Simulation summary

Compound & Symmetry & System & Theory & Remark & Calculated electronic band gap [eV] & experiment \\
\hline
ZrAs₂O₇ & C2/c, no. 15 & - & DFT-HSE06 & - & 6.0 & - \\
Ho2CF2 & P-3m1 & - & r²SCAN+rVV10 & 4f levels left out & 1.4 & - \\
Ba2Cd3Ag & R-3m & - & DFT-HSE06 & - & 0.0 & - \\
C₁₃H₁₀N₂O₃ & P-1, no. 2 & - & DFT-HSE06 & - & 2.7 & - \\
SnS₂O₈ & C2/m, no. 12 & external pressure of 2 GPa & DFT-HSE06 & - & 4.8 & - \\
NbRh & P21/m & - & r²SCAN+SOC & - & 0.0 & NbRh (L1_0, P4/mmm): band gap = 0 eV (a metal, no gap) \\
Zn₃Al₂S₅Se & R3, no. 146 & -0.5% (0001) biaxial strain & DFT-HSE06 & - & 3.5 & - \\
Ag₂BiSb & Pmma, no. 51 & superlattice, 1/1 stacking & rSCAN & - & 0.0 & - \\